Simulation summary

Q: What does HSE06 with spin–orbit coupling give for holes in Sr<sub>3</sub>Si<sub>2</sub>P<sub>4</sub> (space group C2/c)?
A: The Seebeck coefficient at room temperature and a carrier concentration of 1e+18 cm⁻³ is 596 μV K⁻¹, the Seebeck coefficient at room temperature and a carrier concentration of 1e+19 cm⁻³ is 398 μV K⁻¹, the Seebeck coefficient at room temperature and a carrier concentration of 1e+20 cm⁻³ is 205 μV K⁻¹ and the Seebeck coefficient at room temperature and a carrier concentration of 1e+21 cm⁻³ is 45 μV K⁻¹.

Q: What does r2SCAN with spin–orbit coupling give for hole-type charge carriers in Ag₂HgSnTe₂Se₂ (space group C2, #5) (remark: The undoped crystal's own electrons and holes change the coefficient by 10 μV/K or more up to 10¹⁹ per cm³ at 300 K, up to 10¹⁹ at 600 K and up to 10²⁰ at 900 K, and the second set's often at heavier doping and lower temperature too. Those values, of which some even have their sign reversed, hang on the gap, and on giving electrons and holes the same relaxation time. r2SCAN usually makes a gap too narrow. HSE06 gives these bands a gap of 0.32 eV)?
A: The Seebeck coefficient at room temperature and a carrier concentration of 1e+18 cm⁻³ is -12 μV K⁻¹, the Seebeck coefficient at room temperature and a carrier concentration of 1e+19 cm⁻³ is 226 μV K⁻¹, the Seebeck coefficient at room temperature and a carrier concentration of 1e+20 cm⁻³ is 124 μV K⁻¹ and the Seebeck coefficient at room temperature and a carrier concentration of 1e+21 cm⁻³ is 50 μV K⁻¹.

Q: What does r2SCAN with spin–orbit coupling give for electrons as charge carriers in Rb<sub>2</sub>Sn<sub>2</sub>O<sub>3</sub> (space group R-3m)?
A: The Seebeck coefficient at room temperature and a carrier concentration of 1e+18 cm⁻³ is -367 μV K⁻¹, the Seebeck coefficient at room temperature and a carrier concentration of 1e+19 cm⁻³ is -186 μV K⁻¹, the Seebeck coefficient at room temperature and a carrier concentration of 1e+20 cm⁻³ is -80 μV K⁻¹ and the Seebeck coefficient at room temperature and a carrier concentration of 1e+21 cm⁻³ is -27 μV K⁻¹.

Q: What does r2SCAN with spin–orbit coupling give for holes in cubic antiperovskite Sr<sub>3</sub>BiN (remark: The undoped crystal's own electrons and holes change the coefficient by 10 μV/K or more up to 10¹⁸ per cm³ at 600 K and up to 10¹⁹ at 900 K, and the second set's often at heavier doping and lower temperature too. Those values hang on the gap, and on giving electrons and holes the same relaxation time. r2SCAN usually makes a gap too narrow. HSE06 gives these bands a gap of 0.58 eV)?
A: The Seebeck coefficient at room temperature and a carrier concentration of 1e+18 cm⁻³ is 327 μV K⁻¹, the Seebeck coefficient at room temperature and a carrier concentration of 1e+19 cm⁻³ is 150 μV K⁻¹ and the Seebeck coefficient at room temperature and a carrier concentration of 1e+20 cm⁻³ is 49 μV K⁻¹.

Task: estimate the HSE06 with spin–orbit coupling result for holes in layered lithium trititanate (remark: The holes are so heavy that they may hop rather than move in bands, which the calculation assumes).
Answer: Seebeck coefficient at room temperature and a carrier concentration of 1e+18 cm⁻³ 765 μV K⁻¹, Seebeck coefficient at room temperature and a carrier concentration of 1e+19 cm⁻³ 567 μV K⁻¹, Seebeck coefficient at room temperature and a carrier concentration of 1e+20 cm⁻³ 370 μV K⁻¹ and Seebeck coefficient at room temperature and a carrier concentration of 1e+21 cm⁻³ 180 μV K⁻¹

Q: What does r2SCAN with spin–orbit coupling give for electrons in C4H5AgN4S2 (space group P-1)?
A: The Seebeck coefficient at room temperature and a carrier concentration of 1e+18 cm⁻³ is -675 μV K⁻¹, the Seebeck coefficient at room temperature and a carrier concentration of 1e+19 cm⁻³ is -477 μV K⁻¹, the Seebeck coefficient at room temperature and a carrier concentration of 1e+20 cm⁻³ is -279 μV K⁻¹ and the Seebeck coefficient at room temperature and a carrier concentration of 1e+21 cm⁻³ is -87 μV K⁻¹.

Q: What does HSE06 with spin–orbit coupling give for holes in CsNbF6 (space group R-3) (remark: The holes are so heavy that they may hop rather than move in bands, which the calculation assumes)?
A: The Seebeck coefficient at room temperature and a carrier concentration of 1e+18 cm⁻³ is 846 μV K⁻¹, the Seebeck coefficient at room temperature and a carrier concentration of 1e+19 cm⁻³ is 647 μV K⁻¹, the Seebeck coefficient at room temperature and a carrier concentration of 1e+20 cm⁻³ is 449 μV K⁻¹ and the Seebeck coefficient at room temperature and a carrier concentration of 1e+21 cm⁻³ is 253 μV K⁻¹.

Q: What does HSE06 with spin–orbit coupling give for holes in Sr3GeN3 (space group R-3)?
A: The Seebeck coefficient at room temperature and a carrier concentration of 1e+18 cm⁻³ is 582 μV K⁻¹, the Seebeck coefficient at room temperature and a carrier concentration of 1e+19 cm⁻³ is 385 μV K⁻¹, the Seebeck coefficient at room temperature and a carrier concentration of 1e+20 cm⁻³ is 197 μV K⁻¹ and the Seebeck coefficient at room temperature and a carrier concentration of 1e+21 cm⁻³ is 60 μV K⁻¹.

Q: What does HSE06 with spin–orbit coupling give for holes in Ba2SiSe4 (space group P21/m)?
A: The Seebeck coefficient at room temperature and a carrier concentration of 1e+18 cm⁻³ is 528 μV K⁻¹, the Seebeck coefficient at room temperature and a carrier concentration of 1e+19 cm⁻³ is 332 μV K⁻¹, the Seebeck coefficient at room temperature and a carrier concentration of 1e+20 cm⁻³ is 159 μV K⁻¹ and the Seebeck coefficient at room temperature and a carrier concentration of 1e+21 cm⁻³ is 37 μV K⁻¹.

Task: estimate the r2SCAN with spin–orbit coupling result for holes in K(HF)(H<sub>2</sub>PO<sub>4</sub>) (space group P2<sub>1</sub>/c) (remark: The holes are so heavy that they may hop rather than move in bands, which the calculation assumes).
Answer: Seebeck coefficient at room temperature and a carrier concentration of 1e+18 cm⁻³ 836 μV K⁻¹, Seebeck coefficient at room temperature and a carrier concentration of 1e+19 cm⁻³ 637 μV K⁻¹, Seebeck coefficient at room temperature and a carrier concentration of 1e+20 cm⁻³ 438 μV K⁻¹ and Seebeck coefficient at room temperature and a carrier concentration of 1e+21 cm⁻³ 237 μV K⁻¹

Task: estimate the HSE06 with spin–orbit coupling result for holes in Cu<sub>2</sub>Ga<sub>2</sub>Te<sub>3</sub>S (space group C2).
Answer: Seebeck coefficient at room temperature and a carrier concentration of 1e+18 cm⁻³ 445 μV K⁻¹, Seebeck coefficient at room temperature and a carrier concentration of 1e+19 cm⁻³ 257 μV K⁻¹, Seebeck coefficient at room temperature and a carrier concentration of 1e+20 cm⁻³ 107 μV K⁻¹ and Seebeck coefficient at room temperature and a carrier concentration of 1e+21 cm⁻³ 37 μV K⁻¹

Q: What does r2SCAN with spin–orbit coupling give for holes in Mg<sub>2</sub>ZrO<sub>4</sub> (space group C2/m)?
A: The Seebeck coefficient at room temperature and a carrier concentration of 1e+18 cm⁻³ is 576 μV K⁻¹, the Seebeck coefficient at room temperature and a carrier concentration of 1e+19 cm⁻³ is 379 μV K⁻¹, the Seebeck coefficient at room temperature and a carrier concentration of 1e+20 cm⁻³ is 195 μV K⁻¹ and the Seebeck coefficient at room temperature and a carrier concentration of 1e+21 cm⁻³ is 91 μV K⁻¹.

Task: estimate the r2SCAN with spin–orbit coupling result for holes in BaSrAuP (space group F-43m) (remark: The undoped crystal's own electrons and holes change the coefficient by 10 μV/K or more up to 10¹⁹ per cm³ at 900 K, and the second set's often at heavier doping and lower temperature too. Those values hang on the gap, and on giving electrons and holes the same relaxation time. r2SCAN usually makes a gap too narrow. HSE06 gives these bands a gap of 0.91 eV).
Answer: Seebeck coefficient at room temperature and a carrier concentration of 1e+18 cm⁻³ 539 μV K⁻¹, Seebeck coefficient at room temperature and a carrier concentration of 1e+19 cm⁻³ 343 μV K⁻¹, Seebeck coefficient at room temperature and a carrier concentration of 1e+20 cm⁻³ 166 μV K⁻¹ and Seebeck coefficient at room temperature and a carrier concentration of 1e+21 cm⁻³ 80 μV K⁻¹

Q: What does r2SCAN with spin–orbit coupling give for electrons as charge carriers in clinopyroxene magnesium metagermanate?
A: The Seebeck coefficient at room temperature and a carrier concentration of 1e+18 cm⁻³ is -369 μV K⁻¹, the Seebeck coefficient at room temperature and a carrier concentration of 1e+19 cm⁻³ is -182 μV K⁻¹ and the Seebeck coefficient at room temperature and a carrier concentration of 1e+20 cm⁻³ is -54 μV K⁻¹.

Q: What does HSE06 with spin–orbit coupling give for electrons in BiTaO4 (space group P-1)?
A: The Seebeck coefficient at room temperature and a carrier concentration of 1e+18 cm⁻³ is -644 μV K⁻¹, the Seebeck coefficient at room temperature and a carrier concentration of 1e+19 cm⁻³ is -446 μV K⁻¹, the Seebeck coefficient at room temperature and a carrier concentration of 1e+20 cm⁻³ is -252 μV K⁻¹ and the Seebeck coefficient at room temperature and a carrier concentration of 1e+21 cm⁻³ is -82 μV K⁻¹.

Task: estimate the HSE06 with spin–orbit coupling result for electrons as charge carriers in MgBeSn<sub>2</sub>As<sub>4</sub> (space group I-4).
Answer: Seebeck coefficient at room temperature and a carrier concentration of 1e+18 cm⁻³ -377 μV K⁻¹, Seebeck coefficient at room temperature and a carrier concentration of 1e+19 cm⁻³ -192 μV K⁻¹, Seebeck coefficient at room temperature and a carrier concentration of 1e+20 cm⁻³ -65 μV K⁻¹ and Seebeck coefficient at room temperature and a carrier concentration of 1e+21 cm⁻³ -38 μV K⁻¹

Task: estimate the HSE06 with spin–orbit coupling result for electrons as charge carriers in BaSrSn (space group Pnma).
Answer: Seebeck coefficient at room temperature and a carrier concentration of 1e+18 cm⁻³ -392 μV K⁻¹, Seebeck coefficient at room temperature and a carrier concentration of 1e+19 cm⁻³ -207 μV K⁻¹, Seebeck coefficient at room temperature and a carrier concentration of 1e+20 cm⁻³ -85 μV K⁻¹ and Seebeck coefficient at room temperature and a carrier concentration of 1e+21 cm⁻³ -26 μV K⁻¹

Q: What does r2SCAN with spin–orbit coupling give for holes in calcium hydroxide (space group P2<sub>1</sub>/c)?
A: The Seebeck coefficient at room temperature and a carrier concentration of 1e+18 cm⁻³ is 730 μV K⁻¹, the Seebeck coefficient at room temperature and a carrier concentration of 1e+19 cm⁻³ is 532 μV K⁻¹, the Seebeck coefficient at room temperature and a carrier concentration of 1e+20 cm⁻³ is 336 μV K⁻¹ and the Seebeck coefficient at room temperature and a carrier concentration of 1e+21 cm⁻³ is 154 μV K⁻¹.

Q: What does HSE06 with spin–orbit coupling give for holes in MgF2 (space group Pbcn) (remark: The holes are so heavy that they may hop rather than move in bands, which the calculation assumes)?
A: The Seebeck coefficient at room temperature and a carrier concentration of 1e+18 cm⁻³ is 778 μV K⁻¹, the Seebeck coefficient at room temperature and a carrier concentration of 1e+19 cm⁻³ is 580 μV K⁻¹, the Seebeck coefficient at room temperature and a carrier concentration of 1e+20 cm⁻³ is 385 μV K⁻¹ and the Seebeck coefficient at room temperature and a carrier concentration of 1e+21 cm⁻³ is 213 μV K⁻¹.

Task: estimate the r2SCAN with spin–orbit coupling result for holes in Rb2LiVO4 (space group Cmc21) (remark: The holes are so heavy that they may hop rather than move in bands, which the calculation assumes).
Answer: Seebeck coefficient at room temperature and a carrier concentration of 1e+18 cm⁻³ 739 μV K⁻¹, Seebeck coefficient at room temperature and a carrier concentration of 1e+19 cm⁻³ 541 μV K⁻¹, Seebeck coefficient at room temperature and a carrier concentration of 1e+20 cm⁻³ 345 μV K⁻¹ and Seebeck coefficient at room temperature and a carrier concentration of 1e+21 cm⁻³ 159 μV K⁻¹

Task: estimate the r2SCAN with spin–orbit coupling result for electrons as charge carriers in kesterite copper zinc germanium selenide (remark: The undoped crystal's own electrons and holes change the coefficient by 10 μV/K or more up to 10¹⁸ per cm³ at 600 K and up to 10¹⁹ at 900 K, and the second set's often at heavier doping and lower temperature too. Those values hang on the gap, and on giving electrons and holes the same relaxation time. r2SCAN usually makes a gap too narrow. HSE06 gives these bands a gap of 0.99 eV).
Answer: Seebeck coefficient at room temperature and a carrier concentration of 1e+18 cm⁻³ -167 μV K⁻¹, Seebeck coefficient at room temperature and a carrier concentration of 1e+19 cm⁻³ -89 μV K⁻¹ and Seebeck coefficient at room temperature and a carrier concentration of 1e+20 cm⁻³ -66 μV K⁻¹

Task: estimate the r2SCAN with spin–orbit coupling result for electrons in Li3(TeO3)(OH) (space group P21/m).
Answer: Seebeck coefficient at room temperature and a carrier concentration of 1e+18 cm⁻³ -658 μV K⁻¹, Seebeck coefficient at room temperature and a carrier concentration of 1e+19 cm⁻³ -460 μV K⁻¹, Seebeck coefficient at room temperature and a carrier concentration of 1e+20 cm⁻³ -266 μV K⁻¹ and Seebeck coefficient at room temperature and a carrier concentration of 1e+21 cm⁻³ -95 μV K⁻¹

Q: What does r2SCAN with spin–orbit coupling give for electrons as charge carriers in InSnF<sub>3</sub> (space group Cm)?
A: The Seebeck coefficient at room temperature and a carrier concentration of 1e+18 cm⁻³ is -593 μV K⁻¹, the Seebeck coefficient at room temperature and a carrier concentration of 1e+19 cm⁻³ is -396 μV K⁻¹, the Seebeck coefficient at room temperature and a carrier concentration of 1e+20 cm⁻³ is -209 μV K⁻¹ and the Seebeck coefficient at room temperature and a carrier concentration of 1e+21 cm⁻³ is -72 μV K⁻¹.

Q: What does HSE06 with spin–orbit coupling give for holes in Ag<sub>2</sub>Ga<sub>2</sub>Te<sub>3</sub>Se (space group C2)?
A: The Seebeck coefficient at room temperature and a carrier concentration of 1e+18 cm⁻³ is 376 μV K⁻¹, the Seebeck coefficient at room temperature and a carrier concentration of 1e+19 cm⁻³ is 201 μV K⁻¹, the Seebeck coefficient at room temperature and a carrier concentration of 1e+20 cm⁻³ is 97 μV K⁻¹ and the Seebeck coefficient at room temperature and a carrier concentration of 1e+21 cm⁻³ is 36 μV K⁻¹.